First-principles data

rhombohedral Ni2BaSi (R3m)
functional: HISS
calculated band gap: 0.00 eV

hexagonal Nb3ZrN4 (P-6m2), (11-20) facet, film 7.5 angstroms in thickness
functional: vdW-DF3-opt1
work function Φ: 4.03 eV

FeCo2Al3 (P4/mmm)
functional: LDA
magnetization M: 0.07 μB per atom

orthorhombic Ag2YLa3 (Pmc2_1)
functional: r2SCAN
mean Bader atomic volume of lanthanum: 28.3 Å^3
mean Bader atomic volume of yttrium: 22.7 Å^3
mean Bader atomic volume of silver: 36.7 Å^3

CoAs2O6 (P-31m), (10-12) surface, ending in O over As
functional: r²SCAN+U
outward shift δz of outer O atoms with respect to mid-slab: 0.10 Å

ZrHfO4 (Pc), La_Zr–Vac_O pair, ordered alloy
functional: HSE06
charge-state transition level (3-/-) referenced to the VBM: 5.20 eV
charge-state transition level (3-/-) under the CBM: 0.38 eV

Y3NiRh2In3 (P-62m)
functional: r2SCAN
mean net atomic charge of Y from Bader analysis: 1.65 e
mean net atomic charge of Ni from Bader analysis: -0.91 e
mean net atomic charge of Rh from Bader analysis: -1.65 e
mean net atomic charge of In from Bader analysis: -0.25 e

BaAs2O6 (P-31m), at 300 K
functional: r2SCAN
median v_g of heat-carrying phonons along the κ_max direction: 2.5 km/s
median phonon lifetime (heat-carrying modes, κ_max direction): 6.8 ps

Sc0.733Zr0.267Si (Cmcm), random alloy
functional: r2SCAN
atomic volume: 17.9 Å^3/atom

orthorhombic HgAgSBr (Pmma)
functional: r²SCAN+rVV10
principal EFG component V_zz at the Ag site: -11.4 ×10²¹ V/m²
Ag quadrupolar asymmetry parameter η_Q: 0.92
principal EFG component V_zz at the S site: -8.11 ×10²¹ V/m²
S quadrupolar asymmetry parameter η_Q: 0.32
magnitude of the S quadrupole coupling constant: 13.6 MHz
frequency of the uppermost S NQR line: 6.92 MHz

orthorhombic PtMgCuO4 (Imma)
functional: r²SCAN+U
Cu–O nearest-neighbor distance: 1.98 Å
Mg–O nearest-neighbor distance: 1.98 Å
Pt–O nearest-neighbor distance: 2.02 Å

triclinic Au2Pd8S (P-1)
functional: r2SCAN
calculated band-gap energy (incl. SOC): 0.00 eV